Calculated properties

## AgNO3 in R3m
PET-MAD-S 1.6+D3(BJ) (machine-learned potential) results
conventional cell volume (hexagonal axes): 178.4 Å³
number of atoms in the cell: 15

## Na2TlVCl6 in P1
r2SCAN+U+rVV10 results
unit-cell volume: 254.2 Å³
number of atoms in the cell: 10

## Ba2FeO4 in Pnma
r2SCAN+U results
unit cell volume: 471.0 Å³
number of atoms in the cell: 28

## YCrPt6 in P4/mmm
r²SCAN results
unit cell volume (8 atoms): 128.4 Å³
volume per atom: 16.05 Å³

## KFe2As2 in I4/mmm
GGA-PBE results
volume of the conventional unit cell (10 atoms): 198.6 Å³

## CaSiAs2 in I-42d
r²SCAN results
unit cell volume: 386.9 Å³
number of formula units Z: 4

## niobium tin carbide MAX phase
GGA-PBEsol results
conventional cell volume: 124.4 Å³
number of atoms in the cell: 8

## WV2 in Fd-3m
PET-OMAD-S (machine-learned potential) results
volume of the unit cell: 330.0 Å³
number of atoms in the cell: 24

## MnPdNiGa in I-4m2
r2SCAN+rVV10 results
volume of the conventional unit cell: 105.3 Å³
number of formula units Z: 2
volume per atom: 13.16 Å³

## ScTiCoZn in P4mm
r²SCAN results
unit cell volume: 62.83 Å³
number of atoms in the cell: 4
volume per atom: 15.71 Å³

## V4Nb in R-3m
PET-MAD-S 1.6 (machine-learned potential) results
conventional cell volume (hexagonal axes): 217.9 Å³
number of atoms in the cell: 15

## PdNi8 in I4/mmm
HISS results
cell volume: 225.0 Å³
number of atoms in the cell: 18

## GaSnI2Br in Cmcm
r2SCAN+rVV10 results
unit cell volume: 701.0 Å³
number of atoms in the cell: 20

## ScInS3 in I41/amd
r²SCAN results
unit cell volume (80 atoms): 1874 Å³

## Ca4AsCl5 in C2/m
r2SCANh results
conventional cell volume: 562.8 Å³
number of atoms in the cell: 20

## otavite (cadmium(II) carbonate)
GGA-PBE results
volume of the unit cell (hexagonal axes, Z = 6): 360.0 Å³

## LuRu in Pm-3m
HSE results
volume of the unit cell (Z = 1): 36.79 Å³
volume per atom: 18.39 Å³

## TaSi2 (tantalum disilicide) in I4/mmm
HSE results
unit-cell volume: 86.90 Å³
number of atoms in the cell: 6
volume per atom: 14.48 Å³

## CuAl4InO8 in R3m
HSEsol results
cell volume V (hexagonal axes): 409.9 Å³
number of atoms in the cell: 42
volume per atom: 9.759 Å³

## In3Ga3S2Se4 in Cm
SevenNet-0+D3(BJ) (machine-learned potential) results
cell volume V: 632.6 Å³
number of formula units Z: 2

## Sr6Ga2O in Fm-3m
r²SCAN results
unit cell volume (36 atoms): 1155 Å³

## HfTa2NbO8 in Imm2
MACE-MPA-0 (machine-learned potential) results
unit cell volume (Z = 2): 294.8 Å³

## Cu3Au-type TaIr3
GGA-PBE results
unit cell volume: 60.37 Å³
number of atoms in the cell: 4

## Tl2Cu2Cl3Br3 in Cm
GGA-PBEsol results
volume of the conventional unit cell: 489.0 Å³
number of formula units Z: 2
volume per atom: 24.45 Å³

## rock-salt chromium monocarbide
r²SCAN results
cell volume V: 70.77 Å³
number of atoms in the cell: 8

## La2RhRuO8 in P-1
r²SCAN results
unit cell volume (Z = 1): 169.6 Å³

## Ag3Cu in R-3m
GGA-PBEsol results
conventional cell volume (hexagonal axes, Z = 3): 185.4 Å³
volume per atom: 15.45 Å³

## CuBe8C4 in R3m
r2SCAN+rVV10 results
conventional cell volume (hexagonal axes): 298.0 Å³
number of formula units Z: 3
volume per atom: 7.640 Å³

## CuCo2Te4 in Fd-3m
r²SCAN results
conventional cell volume: 1228 Å³
number of atoms in the cell: 56

## ordered HfPtZn0.5Cd0.5 in P-1
GGA-PBEsol results
volume of the conventional unit cell (6 atoms): 104.8 Å³
volume per atom: 17.46 Å³

## Ta2RuGe2 in P4/mbm
r2SCAN+SOC results
conventional cell volume (Z = 2): 158.9 Å³
volume per atom: 15.89 Å³

## Rb2NaInI2Cl2 in P2/m
r²SCAN results
volume of the unit cell (8 atoms): 310.3 Å³